First-principles data

## YCd4AsO4 (P4/mmm)
SevenNet-l3i5 (machine-learned potential) results
unit cell volume (Z = 1): 173.0 Å³

## CsLuO2 (R-3m)
PBEsol results
unit cell volume (hexagonal axes, 12 atoms): 207.9 Å³
volume per atom: 17.32 Å³